DFT results

Crystal	Space group	Method	Remark	Result
tetragonal Rb2InCrI6	No. 87	r2SCAN+U+rVV10	-	unit-cell volume 789.6 Å³; number of formula units Z 2
tetragonal Sn5SSe4	No. 139	CHGNet 0.3.0 (machine-learned potential)	-	unit-cell volume 546.4 Å³; number of formula units Z 2
Y4SiPTe2	Imma	r2SCAN	-	unit-cell volume 857.9 Å³; number of atoms in the cell 32
Ba3SrSn4O12	P-42m	rigid-ion Morse (force field)	doubtful	unit-cell volume (20 atoms) 278.0 Å³
LiCu3	Pm-3m	r2SCAN	-	unit-cell volume 46.12 Å³; number of atoms in the cell 4; volume per atom 11.53 Å³
monoclinic AgNCO	No. 11	rVV10	-	unit-cell volume 119.5 Å³; number of formula units Z 2
monoclinic AgInTeSe	No. 9	r2SCAN+rVV10	-	unit-cell volume (Z = 4) 487.4 Å³
tetragonal KLi2BP2	No. 139	r2SCANh	-	unit-cell volume 245.0 Å³; number of formula units Z 2
GaAs	-	LDA	-	unit-cell volume (8 atoms) 177.7 Å³
tetragonal Bi2CrNiO6	No. 99	SevenNet-0 (machine-learned potential)	-	unit-cell volume 128.9 Å³; number of formula units Z 1; volume per atom 12.89 Å³
orthorhombic SiH2Se	No. 52	r2SCAN+D4	-	unit-cell volume (Z = 4) 277.0 Å³
orthorhombic CdHg3Se2Te2	No. 35	vdW-DF3-opt1	-	unit-cell volume 513.7 Å³; number of formula units Z 2
orthorhombic MnCoSi	No. 62	PBEsol	-	unit-cell volume (12 atoms) 137.1 Å³
orthorhombic PdNS2F6	No. 65	r2SCAN+D3(BJ)	-	unit-cell volume (20 atoms) 285.8 Å³; volume per atom 14.29 Å³
hexagonal Hf3Pt2NiAl3	No. 189	HSE06	-	unit-cell volume (9 atoms) 151.2 Å³
zinc-blende AlAs	F-43m	GFN1-xTB (tight binding)	-	unit-cell volume 173.6 Å³; number of formula units Z 4
rhombohedral ZnCl2	No. 166	LDA	-	unit-cell volume (hexagonal axes) 178.3 Å³; number of atoms in the cell 9
orthorhombic CuPd3O4	No. 65	r2SCAN+rVV10	-	unit-cell volume 190.9 Å³; number of formula units Z 2
trigonal V4FeGe3	No. 162	PBEsol	-	unit-cell volume (16 atoms) 211.0 Å³
orthorhombic RuAuNi4Si6	No. 25	HISS+SOC	-	unit-cell volume (12 atoms) 146.0 Å³
tetragonal RhPt	No. 123	r2SCAN	-	unit-cell volume (Z = 1) 28.99 Å³
pyrite-type MgSe2	-	PBEsol	-	unit-cell volume 265.2 Å³; number of formula units Z 4
trigonal Cu2Al3	No. 164	EAM (force field)	-	unit-cell volume (5 atoms) 79.78 Å³; volume per atom 15.96 Å³
monoclinic Sr4ZnO5	No. 4	r2SCAN	-	unit-cell volume 973.8 Å³; number of atoms in the cell 60; volume per atom 16.23 Å³
tetragonal VCuPd2	No. 119	MACE-MPA-0 (machine-learned potential)	-	unit-cell volume 112.4 Å³; number of formula units Z 2
orthorhombic Hf4Sc2FeSb2	No. 38	PBEsol	-	unit-cell volume (18 atoms) 363.0 Å³
triclinic In4Ga2ScAlO12	No. 1	MACE-MPA-0 (machine-learned potential)	-	unit-cell volume (20 atoms) 252.7 Å³
PbAl2O5	Cmcm	r2SCAN	-	unit-cell volume (32 atoms) 370.9 Å³
monoclinic ZnBeB2O5	No. 14	r2SCAN	-	unit-cell volume 329.0 Å³; number of atoms in the cell 36
tetragonal Cu2HgI4	No. 111	PBEsol	-	unit-cell volume 224.9 Å³; number of atoms in the cell 7
monoclinic W3SeO12	No. 5	PBEsol	-	unit-cell volume (Z = 2) 353.5 Å³; volume per atom 11.05 Å³
hexagonal ordered Mg0.125Cd0.875O	No. 187	HSE06	-	unit-cell volume (16 atoms) 237.3 Å³